At the HSE06 level, As6Ga5In (space group Pmm2, No. 25) shows a computed minimum vertical band gap of 1.080 eV.
At the DSH level, Ruddlesden-Popper distrontium titanate (space group I4/mmm, No. 139) ([001]–[110] shear strain: +1.5%) shows a computed minimum vertical band gap of 4.915 eV.
According to HSE06, Cd3S3TeZn (space group P3m1, No. 156) (under uniaxial strain of +2% in the [11-20] direction, other dimensions fixed) has a computed minimum vertical band gap of 0.600 eV.
When unstrained RuP4 (r, CdP4 type, P21/c) is measured, the band gap is 0.38 eV (powder, 300 to 500 K, thermal gap, twice the resistivity activation energy, resistivity vs temperature). At the HSE12 level, RuP4 (ruthenium tetraphosphide) (space group C2221, No. 20) (in the FeP4 lattice) shows a computed minimum vertical band gap of 2.196 eV and a reciprocal of the direction-averaged inverse hole effective mass of 0.331 m_e.
According to HSE06, KNaCdSe2 (space group I-4m2) (on the lattice of KNaCdTe2) has a computed minimum vertical band gap of 1.836 eV.
According to HSE06, Ga3Al4P6As (space group R3m) (+2.4% biaxial strain in the (0001) plane) has a computed minimum vertical band gap of 2.224 eV, a strain energy E_s of 11.92 meV atom⁻¹ and an average in-plane stress (σ_xx + σ_yy)/2 (tensile > 0) of 4.231 GPa.
At the SG4 level, GeO7SnY2 (space group Cm, No. 8) shows a computed minimum vertical band gap of 3.494 eV.
According to revPBE0, Cs2KMg2Te4Tl (space group Cm, No. 8) ([100]–[010] shear strain: +3%) has a computed minimum vertical band gap of 3.360 eV.
In the lab, unstrained AgInTe2 (I-42d) shows a smallest direct gap of 1.12 eV (300 K, absorption). At the HSE06 level, AgInTe2 (space group I-42m) (-1% biaxial strain in the (110) plane) shows a computed minimum vertical band gap of 1.709 eV.
At the sX-LDA level, the (100) Ga2In2S5Se surface (space group C2, No. 5) (18.6 Å thick film) (remark: doubtful: the cells may differ in a second way, such as a distortion that only some of them made, so their differences needn't come from the stated change) shows a computed minimum vertical band gap of 1.538 eV.
According to HSE06, AgF2Li (space group R-3m, No. 166) has a computed minimum vertical band gap of 5.067 eV.
According to DD-RSH-CAM, HfO5TeTiZr (space group P1, No. 1) has a computed minimum vertical band gap of 3.335 eV.